| formula | space group | case | functional | remark | result | experiment |
|---|---|---|---|---|---|---|
| Cu9O2(PO4)4(OH)2 | P-1, triclinic | (010)-oriented surface, top layer O, then CuO | r²SCAN | - | direction-averaged surface stress (tensile positive) 0.7 N/m | - |
| Nb2MnSi2 | C2/m, monoclinic | - | r²SCAN | - | elastic stiffness constant C11 293 GPa; elastic stiffness constant C12 137 GPa; elastic stiffness constant C13 100 GPa; elastic stiffness constant C22 288 GPa; elastic stiffness constant C23 124 GPa; elastic stiffness constant C33 337 GPa | - |
| Sc3RhPd2Ga3 | P-62m, hexagonal | - | r²SCAN | - | G 43.4 GPa; Young's modulus 117 GPa; lateral contraction ratio ν 0.34; ρ 7.20 g/cm3; hydrostatic bulk modulus 118 GPa; A^U 0.45 | - |
| Fm-3m NaCl(100) grown on Fd-3m Si(100), fit 2 | - | - | r2SCAN+rVV10 | - | interfacial work of separation 0.301 J/m²; shortest interatomic distance across the interface 2.28 Å; interfacial dipole energy -1.33 eV | - |
| ordered Ge0.75Si0.25 | P-4m2, tetragonal | +3% uniaxial strain along [001] | PBEsol on HSE06 bands + SOC | doubtful | one-third of the trace of the electron mobility tensor at 300 K 20590 cm²/(V s); longitudinal electron mobility (parallel to stress, 300 K) 23200 cm²/(V s); mean transverse electron mobility (⊥ to the loading axis, 300 K) 19280 cm²/(V s); directionally averaged hole mobility at 300 K 7087 cm²/(V s); hole mobility along the stress direction at 300 K 4745 cm²/(V s); 300 K mobility of holes averaged over directions perpendicular to the stress 8257 cm²/(V s) | Ge0.75Si0.25 (alloy, Fd-3m): electron mobility 370 cm²/(V s) (2.9e+16 carriers per cm³) |
| NiAg5 | Cmmm | - | LDA (VWN) | - | DOS within ~0.2 eV of EF 0.396 states/eV per atom | - |
| La4NiO8 | Cmmm, orthorhombic | +4.5% shear strain between [010] and [001] | WC | doubtful: the cells may differ in a second way, such as a distortion that only some of them made, so their differences needn't come from the stated change | theoretical Eg 0.8 eV | - |
| Sc5Ge4 | Pnma | at 300 K | r²SCAN | - | median mean free path of heat carriers 21 nm; median phonon group velocity (heat-carrying modes) 2.8 km s⁻¹; thermal-conductivity-weighted median phonon lifetime 6.5 ps | - |
| cubic mercuric telluride | F-43m, cubic | - | r2SCAN+D3(BJ) | - | longitudinal sound speed in the polycrystalline material 2.784 km s⁻¹; transverse sound velocity vt of the polycrystalline aggregate 1.321 km s⁻¹; Debye temperature (elastic) 135.3 K | longitudinal speed of sound 2.76 km/s (298 K), Debye temperature 144 K (sphalerite, 0 K) |
| BaCaTaN3 | Cmcm, orthorhombic | - | r²SCAN | - | atomic volume 17 Å3/atom | - |
| Rb8ZrMo6O24 | C2/m | (11-1) surface, ending in half a plane of O over O | r²SCAN | - | direction-averaged surface stress (tensile positive) -0.1 N/m | - |
| non-crystalline silicon calcium oxide (Ca/(Si+Ca) = 0.41) | - | - | r2SCAN with HSE06's shift | a learned potential made the glass | theoretical Eg (Tauc) 6.457 eV; refractive index at a wavelength of 633 nm 1.606 | - |